Computed values

rhombohedral Pb₃MoO₆ in R3̄; HSE12s; unit cell volume (hexagonal axes, Z = 6) 980.6 Å³; volume per atom 16.34 Å³
monoclinic ZrCo₃Ge₂Si₂ in Pm; HSE06 (remark: doubtful: it relaxed to a cell whose proportions differ from the given one's by over 8%); unit cell volume 108.6 Å³; number of atoms in the cell 8; volume per atom 13.57 Å³
BaSr4Mg in P4/mmm; r2SCAN; volume of the unit cell 311.3 Å³; number of formula units Z 1; volume per atom 51.89 Å³
cubic LiScPdSn in F4̄3m; PBEsol; cell volume V (Z = 4) 267.5 Å³